Formula & Space group & Functional & Theoretical density [g/cc] & Energy above the convex hull of competing phases [meV/atom] & E$_{coh}$ per atom [eV/atom] & Total density of states (TDOS) at E$_{F}$ [per eV per atom] \\
\hline
Ni$_{3}$Cu & R$\bar{3}$m, #166 & r2SCAN & 9.27 & 14 & 4.45 & 0.97 \\